According to r2SCAN meta-GGA, K2NdP5O15 (space group Cc, no. 9) (remark: signs depend on the cell's orientation) has a second-harmonic coefficient (d31) of 0.15 pm/V, a second-harmonic coefficient (d12) of 0.07 pm/V, a second-harmonic coefficient (d11) of 0.07 pm/V, a second-harmonic coefficient (d13) of -0.03 pm/V, a second-harmonic coefficient (d33) of -0.02 pm/V and a second-harmonic coefficient (d32) of -0.02 pm/V.
According to r2SCAN meta-GGA, potassium yttrium polyphosphate (KYP4O12) (space group P21, no. 4) (remark: signs depend on the cell's orientation) has a second-harmonic coefficient (d22) of -0.27 pm/V, a second-harmonic coefficient (d23) of 0.25 pm/V, a second-harmonic coefficient (d16) of 0.10 pm/V and a second-harmonic coefficient (d14) of -0.09 pm/V.
At the r2SCAN meta-GGA level, ScSbSe3 (space group R3m) (remark: signs depend on the cell's orientation) shows a second-harmonic coefficient (d22) of 189 pm/V, a second-harmonic coefficient (d33) of -172 pm/V and a second-harmonic coefficient (d31) of 72.1 pm/V.
At the r2SCAN meta-GGA level, silver thioarsenite (Ag3AsS3) (space group R3c, no. 161) (remark: signs depend on the cell's orientation) shows a second-harmonic coefficient (d33) of 18.1 pm/V, a second-harmonic coefficient (d22) of -12.9 pm/V and a second-harmonic coefficient (d31) of -11.2 pm/V.
At the r2SCAN meta-GGA level, ordered Mg0.5Hg0.5S (space group Pmc21, no. 26) (remark: signs depend on the cell's orientation) shows a second-harmonic coefficient (d33) of -18.9 pm/V, a second-harmonic coefficient (d32) of 9.67 pm/V and a second-harmonic coefficient (d31) of 9.15 pm/V.
According to r2SCAN meta-GGA, Li2SeO4·H2O (space group P21, no. 4) (remark: signs depend on the cell's orientation) has a second-harmonic coefficient (d22) of 1.02 pm/V, a second-harmonic coefficient (d16) of -0.30 pm/V, a second-harmonic coefficient (d23) of -0.25 pm/V and a second-harmonic coefficient (d14) of 0.06 pm/V.
At the r2SCAN meta-GGA level, aluminium vanadate (AlVO4) (space group I-4, no. 82) (remark: signs depend on the cell's orientation) shows a second-harmonic coefficient (d31) of 2.72 pm/V and a second-harmonic coefficient (d14) of 0.78 pm/V.